Computed values

- WMn2Si (P4/mmm), neutral Si vacancy (V_Si), 32 atoms per supercell: OFR2 (remark: doubtful: the moment doesn't fit the electron count, so bands are partly filled on this k-mesh) calculated E_gap (HOMO-LUMO) 0.000 eV
- Ni(CH3O2N2)2·2H2O (C2/c): r2SCAN+U+rVV10 conduction-band effective mass along a 17 m0, electron m* (∥ b) 33 m0
- CuSbS3 (R-3), Sb vacancy (V_Sb): r2SCAN+rVV10 with HSE06 band edges (remark: further charges may be stable) (+/−) thermodynamic transition level above the valence band edge 0.73 eV, (+/−) thermodynamic transition level below the conduction band edge 0.14 eV
- 1T-vanadium disulfide: r2SCAN+rVV10 magnetic moment per atom 0.33 Bohr magnetons per atom
- RbSrPuBr6 (P-31c): r2SCAN+rVV10 magnetic moment per atom 0.56 Bohr magnetons per atom
- CaMg6NiO8 (P4/mmm): DFT-HSE06 maximum absolute local magnetic moment on Ni (atomic-sphere integration) 1.69 Bohr magnetons
- MgNiPt4Ga2 (P4/mmm): DFT-r2SCAN mean Bader atomic volume of magnesium 4.8 Å3, mean Bader atomic volume of nickel 10.4 Å3, mean Bader atomic volume of platinum 19.1 Å3, mean Bader atomic volume of gallium 11.1 Å3
- ilmenite zinc metastannate, neutral Sn vacancy (V_Sn), μ_Sn at the Sn-rich limit: DFT-r2SCAN change in total magnetic moment 0.0 Bohr magnetons
- ordered Ga0.75Al0.25Se (P63mc), neutral Al vacancy (V_Al), 48 atoms per supercell, pure elements as reference: rVV10 energy of formation 2.78 eV
- MnNbVSe4 (Cm): DFT-r2SCAN ΔHf -0.96 eV/atom
- Cu2CrCl6 (P-1): r2SCAN+U+rVV10 ΔHf -1.02 eV/atom
- Ti2Co2Ga (Immm): DFT-r2SCAN imaginary dielectric function ε2 (interband only) at 3 eV 20, imaginary dielectric function ε2 (interband only) at 5 eV 9.0
- Tl5I5Br (C2/m): r2SCAN+rVV10 Tl 6s orbital occupancy per atom 1.9, normalized first moment of the occupied Tl 6s projected density of states about EF -4.20 eV, Tl 6p orbital occupancy per atom 1.0, I 5p orbital occupancy per atom 5.2, normalized first moment of the occupied I 5p projected density of states about EF -1.65 eV, Br 4p orbital occupancy per atom 5.3
- HfO2 (Pca21), Sr on Hf's site next to Zr on Hf's site: DFT-HSE06 (0/2−) thermodynamic transition level above the valence band edge 1.20 eV, (0/2−) thermodynamic transition level below the conduction band edge 4.89 eV
- AsP3 (R3m): r2SCAN+rVV10 ΔHf 0.08 eV/atom
- FeAlN2 (P-4m2), (201) facet: DFT-r2SCAN (remark: may be polar) surface formation energy 2.23 J/m2
- Cs2NaNdF6 (Fm-3m): DFT-r2SCAN (remark: 4f levels left out) calculated band-gap energy 7.78 eV
- ScRhGa4 (Cmcm): DFT-r2SCAN electric field gradient (EFG) Vzz at scandium nuclei 2.36 ×10²¹ V/m², EFG asymmetry (Sc) 0.46, unsigned quadrupole coupling constant (QCC) of Sc 12.6 MHz, maximum scandium nuclear quadrupole resonance (NQR) frequency 2.64 MHz, electric field gradient (EFG) Vzz at rhodium nuclei 4.87 ×10²¹ V/m², EFG asymmetry (Rh) 0.20
- RuRh2Pt (I4/mmm), (100) surface, 3.8 Å film: DFT-HSE06 vacuum work function 5.29 eV
- Ca2CuRhN2 (Pmmm): DFT-r2SCAN 11 component of the elastic stiffness tensor in Voigt notation 217 GPa, 12 component of the elastic stiffness tensor in Voigt notation 65.7 GPa, 13 component of the elastic stiffness tensor in Voigt notation 53.5 GPa, 22 component of the elastic stiffness tensor in Voigt notation 409 GPa, 23 component of the elastic stiffness tensor in Voigt notation 47.4 GPa, 33 component of the elastic stiffness tensor in Voigt notation 127 GPa
- Ti2MoBi (P4/mmm): DFT-PBEsol lattice parameter a 3.435 angstrom, unit-cell parameter c 5.977 angstrom
- PbSi5CGe5 (P3m1): DFT (LDA) electronic density of states near the Fermi level (within about 0.4 eV) 0.170 states/eV per atom
- ordered V3Ge0.5Si0.5 (Pm-3): DFT-r2SCAN V–V nearest-neighbor distance 2.30 angstrom, V–Si nearest-neighbor distance 2.62 angstrom, V–Ge nearest-neighbor distance 2.64 angstrom
- copper(I) perrhenate (CuReO4) (I-4): r2SCAN+U+rVV10 modulus of rigidity 6 GPa, E 16 GPa
- NaSr3Gd(PO4)3F (P-3), at 300 K: DFT-r2SCAN lattice thermal conductivity (κl) along [100] 1.3 W m⁻¹ K⁻¹, LTC along the b-axis 1.3 W m⁻¹ K⁻¹, c-axis lattice thermal conductivity 1.5 W m⁻¹ K⁻¹
- CoMo3 (Immm), -0.5% uniaxial strain along [001]: DFT (LDA) magnetic moment per atom 0.25 Bohr magnetons per atom
- rhombohedral bismuth iodide, Li interstitial (Li_i): r2SCAN+rVV10 with HSE06 band edges (remark: further charges may be stable) FWHM at room temperature of the luminescence from hole capture by a centre of charge 0 0.45 eV
- Cr2TiTe4 (C2/m): DFT-HSE06 calculated bandgap Eg for a single spin orientation 0.85 eV
- Hf3VS8 (C2/m): r2SCAN+rVV10 m(V) 1.06 Bohr magnetons
- CaSn2F6 (P-1), Ho on Ca's site, in the growth that favours it most: r2SCAN+rVV10 with HSE06 band edges E_form at the VBM (q = +1) -1.70 eV, E_form at the VBM (q = 0) 1.48 eV, E_form at the VBM (q = -1) 5.41 eV
- Hf4Zr5 (I4/mmm): DFT-r2SCAN bare conduction-electron plasma energy Ep 5.11 eV, lowest bulk plasmon energy 16.50 eV, plasmonic FOM (−Re ε/Im ε) at 633 nm 0.32, solar absorptance of an opaque sample 37 %, visible transmittance T_vis at a film thickness of 10 nm 28 %, width of the hyperbolic frequency range 0.00 eV
- Ag2Cu3NiSn2 (Pmm2): DFT-HSE06 electronic density of states near the Fermi level (within about 0.4 eV) 0.275 states/eV per atom